AlInO4Sn in P4/nmm, No. 129 was studied in r2SCAN+rVV10, where its conventional cell volume equals 214.2 Å³ and its number of formula units Z equals 2.
ZrHfTi2O8 in P-1 was studied in CHGNet 0.3.0 (machine-learned potential), where its conventional cell volume equals 141.6 Å³ and its number of formula units Z equals 1.